We ran r²SCAN+rVV10 on the tetragonal Nb₅Si₃(110)/orthorhombic Cu₃Sn(100) interface and found that its W_sep is 3.35 J/m2, its minimum atom–atom distance between film and substrate is 2.35 Å and its contact potential difference Φ(Nb₅Si₃) − Φ(Cu₃Sn) is -0.615 eV.
We ran r²SCAN+rVV10 on the cubic RbF(100)/orthorhombic Sc₂Se₃(001) interface, lattice match 2 and found that its W_sep is 0.676 J/m2, its minimum atom–atom distance between film and substrate is 1.98 Å and its interfacial dipole is -2.53 eV.
When the tetragonal Cu₂HgGeS₄(110)/perovskite YScO₃(100) interface is calculated with r²SCAN+rVV10, the W_sep is 0.84 J/m2, the minimum atom–atom distance between film and substrate is 1.87 Å and the interfacial dipole is 0.85 eV.
When Fm-3m Ag(111) on R-3m NaLuS2(0001) is calculated with r²SCAN+rVV10 (remark: this method failed a lab check: work of separation), the W_sep is 0.431 J/m2.
We ran r²SCAN+rVV10 on the cubic PbSe(100)/hexagonal AcCl₃(112̄0) interface, lattice match 2 and found that its W_sep is 0.192 J/m2, its minimum atom–atom distance between film and substrate is 3.38 Å and its interfacial dipole is -0.00757 eV.
We ran r²SCAN+rVV10 on the hexagonal V₂AlC(101̄0)/tetragonal GeO₂(110) interface, lattice match 2 (remark: this method failed a lab check: work of separation) and found that its W_sep is 1.67 J/m2.
When R-3c TeO3(0001) on P63/mmc WS2(0001) is calculated with r²SCAN+rVV10, the W_sep is 0.693 J/m2, the minimum atom–atom distance between film and substrate is 1.49 Å and the interfacial dipole is 1.48 eV.
We ran r²SCAN+rVV10 on the antifluorite Na₂Te(111)/rhombohedral LaAlO₃(0001) interface and found that its W_sep is 0.68 J/m2, its minimum atom–atom distance between film and substrate is 2.20 Å and its interfacial dipole is 0.37 eV.
When the orthorhombic GeS(100)/monoclinic ScAl₃N₄(010) [wurtzite (11-20)] interface, lattice match 2 is calculated with r²SCAN+rVV10, the W_sep is 1.21 J/m2, the minimum atom–atom distance between film and substrate is 1.96 Å and the interfacial dipole is 1.28 eV.
When the fcc Pt(110)/monoclinic Ga₂O₃(100) interface is calculated with r²SCAN+rVV10 (remark: this method failed a lab check: work of separation), the W_sep is 1.09 J/m2.
When the rhombohedral LiPb(101̄1)/orthorhombic PtSi(100) interface is calculated with r²SCAN+rVV10, the W_sep is 2.01 J/m2, the minimum atom–atom distance between film and substrate is 2.50 Å and the contact potential difference Φ(LiPb) − Φ(PtSi) is -2.34 eV.
We ran r²SCAN+rVV10 on the trigonal ZrS₂(0001)/zircon-type TbVO₄(100) interface and found that its W_sep is 0.34 J/m2, its minimum atom–atom distance between film and substrate is 2.90 Å and its interfacial dipole is -0.19 eV.
When the cubic TmAu(110)/tetragonal TiAl₃(112) interface is calculated with r²SCAN+rVV10, the W_sep is 2.51 J/m2, the minimum atom–atom distance between film and substrate is 2.61 Å and the contact potential difference Φ(TmAu) − Φ(TiAl₃) is -0.73 eV.
When the MAX-phase V₂GaC(0001)/trigonal Sm₂O₂Se(011̄1) interface is calculated with r²SCAN+rVV10 (remark: this method failed a lab check: work of separation), the W_sep is 1.94 J/m2.
We ran r²SCAN+rVV10 on the cubic NdB₆(111)/cubic TiC(100) interface and found that its W_sep is 1.85 J/m2, its minimum atom–atom distance between film and substrate is 1.65 Å and its contact potential difference Φ(NdB₆) − Φ(TiC) is -0.64 eV.
When the hexagonal Hf₃Al₃C₅(0001)/monoclinic NbTe₂(201̄) interface is calculated with r²SCAN+rVV10, the W_sep is 1.67 J/m2, the minimum atom–atom distance between film and substrate is 2.71 Å and the contact potential difference Φ(Hf₃Al₃C₅) − Φ(NbTe₂) is -1.07 eV.
When the TiSi₂(001) (Fddd)/L12 HfIr₃(111) interface is calculated with r²SCAN+rVV10, the W_sep is 5.23 J/m2, the minimum atom–atom distance between film and substrate is 2.40 Å and the contact potential difference Φ(TiSi₂) − Φ(HfIr₃) is -1.29 eV.
When Cmce BaSiN2(010) on R-3 ZnPtF6(01-12) is calculated with r²SCAN+rVV10, the W_sep is 1.39 J/m2, the minimum atom–atom distance between film and substrate is 2.49 Å and the interfacial dipole is -5.25 eV.
When the hexagonal BaAg₅(101̄0)/orthorhombic PtGe₂(010) interface is calculated with r²SCAN+rVV10, the W_sep is 2.03 J/m2, the minimum atom–atom distance between film and substrate is 2.49 Å and the contact potential difference Φ(BaAg₅) − Φ(PtGe₂) is -1.88 eV.
We ran r²SCAN+rVV10 on P63/mmc Tm(0001) on P42/mnm MgF2(100) (remark: this method failed a lab check: work of separation) and found that its W_sep is 1.05 J/m2.
When the monoclinic As₂Te₃(001)/rhombohedral Bi₂Te₂S(0001) interface is calculated with r²SCAN+rVV10, the W_sep is 0.292 J/m2 and the minimum atom–atom distance between film and substrate is 3.41 Å.
When the tetragonal NbPd₃(101)/rhombohedral GaF₃(011̄2) interface is calculated with r²SCAN+rVV10 (remark: this method failed a lab check: work of separation), the W_sep is 2.02 J/m2.
We ran r²SCAN+rVV10 on Fm-3m LiCl(100) on Fm-3m MgS(100), fit 2 and found that its W_sep is 0.233 J/m2, its minimum atom–atom distance between film and substrate is 2.87 Å and its interfacial dipole is -0.418 eV.
When the cubic Li₂Te(110)/tetragonal AgGaSe₂(101) interface is calculated with r²SCAN+rVV10, the W_sep is 0.619 J/m2, the minimum atom–atom distance between film and substrate is 2.53 Å and the interfacial dipole is -0.488 eV.
When the hexagonal CdS(112̄0)/rhombohedral SrNiF₆(101̄0) interface is calculated with r²SCAN+rVV10, the W_sep is 0.565 J/m2, the minimum atom–atom distance between film and substrate is 2.29 Å and the interfacial dipole is -1.20 eV.
When P42/mnm TiO2(110) on R-3m NaN3(01-12) is calculated with r²SCAN+rVV10, the W_sep is 0.583 J/m2, the minimum atom–atom distance between film and substrate is 2.19 Å and the interfacial dipole is 1.63 eV.
When the cubic C(100)/tetragonal LaCuOS(001) interface is calculated with r²SCAN+rVV10, the W_sep is 2.77 J/m2 and the minimum atom–atom distance between film and substrate is 1.89 Å.
We ran r²SCAN+rVV10 on the tetragonal CuBSe₂(110)/rhombohedral RbLuS₂(101̄4) interface and found that its W_sep is 0.34 J/m2, its minimum atom–atom distance between film and substrate is 2.25 Å and its interfacial dipole is 0.61 eV.
When the B2 TiRe(100)/orthorhombic Nb₂C(201) interface is calculated with r²SCAN+rVV10, the W_sep is 6.60 J/m2, the minimum atom–atom distance between film and substrate is 2.03 Å and the contact potential difference Φ(TiRe) − Φ(Nb₂C) is 0.795 eV.
We ran r²SCAN+rVV10 on Fm-3m ScSb(100) on P42/mnm SnO2(110) (remark: this method failed a lab check: work of separation) and found that its W_sep is 1.20 J/m2.
When R-3c Fe2O3(10-11) on P2/c InTaO4(010) is calculated with r²SCAN+rVV10, the W_sep is 1.44 J/m2, the minimum atom–atom distance between film and substrate is 2.03 Å and the interfacial dipole is 0.51 eV.
When the cubic Si(110)/orthorhombic ZnGeN₂(010) interface, lattice match 2 is calculated with r²SCAN+rVV10, the W_sep is 2.85 J/m2, the minimum atom–atom distance between film and substrate is 1.76 Å and the interfacial dipole is 0.282 eV.